Computed values

W₂Rh₅Pt₅ (C2/m)
functional: r2SCAN
imaginary part of the interband dielectric function at 3 eV: 25
imaginary part of the interband dielectric function at 5 eV: 6.4

MgNbIr₂ (P4/mmm)
functional: r2SCAN
imaginary part of the interband dielectric function at 0.5 eV: 26
imaginary part of the interband dielectric function at 0.75 eV: 15
imaginary part of the interband dielectric function at 1 eV: 14
imaginary part of the interband dielectric function at 1.25 eV: 17
imaginary part of the interband dielectric function at 1.5 eV: 24
imaginary part of the interband dielectric function at 2 eV: 21